Computed values

compound; symmetry; theory; result
SrCa2Ga2; C2/m; DFT (r2SCAN); net magnetic moment μ 0.05 Bohr magnetons per atom
ScNi2In; P6_3/mmc; DFT (r2SCAN); "plasma energy 4.44 eV; rms electron group velocity at EF 3.91 ×10⁵ m/s; ρλ 10.6 ×10⁻¹⁶ Ω m²; lowest Drude plasma frequency 4.02 eV; plasma frequency along the direction where it is highest 4.64 eV; ρλ along the most favorable axis 9.74 ×10⁻¹⁶ Ω m²"